Computed values

With r2SCAN+rVV10, we obtain for Ba₆Au₂NS (space group P2₁/c) a cell volume V (20 atoms) of 695.0 Å³.

Calculations on Rb3AgF8 (space group P63mc) with r2SCAN yield a cell volume V of 430.1 Å³ and a number of atoms in the cell of 24.

Calculations on LuTaO4 (space group I-4m2) with PBEsol yield a cell volume V (Z = 2) of 170.3 Å³.

With PET-MAD-S 1.6 (machine-learned potential), we obtain for MnP-type MoAs (space group Pnma) a cell volume V (8 atoms) of 130.9 Å³.

With r2SCAN+rVV10, we obtain for A-type Y₂O₃ (space group P3̄m1) a cell volume V of 67.05 Å³ and a number of formula units Z of 1.

Calculations on magnesium palladium silicide (MgPdSi) (space group P4/nmm) with r2SCAN yield a cell volume V of 102.4 Å³ and a number of atoms in the cell of 6.

Calculations on Y3AgZn2 (space group P4/mmm) with HSE06 yield a cell volume V (6 atoms) of 140.8 Å³.

Calculations on Sn₄CdSe₂Te₃ (space group R3m) with HSE06 yield a cell volume V (hexagonal axes) of 886.4 Å³ and a number of formula units Z of 3.